DFT results

Q: What does r2SCAN meta-GGA give for EuB2O4 in Pbcn (at 300 K)?
A: The median phonon scattering time for heat-carrying modes in the direction of poorest heat conduction is 14 ps.